Calculated properties

Hf3Zn3N (Fd-3m) | r²SCAN+SOC (remark: doubtful: it includes the strain energy of another functional's geometry) | ΔEf -0.79 eV/atom
Pb4CdS5 (R-3m) | PBEsol | ΔEf -0.54 eV/atom